compound, space group, method, total spin moment [μB/formula unit]
C6H8N4S, P21/c, r2SCAN+rVV10, 0.00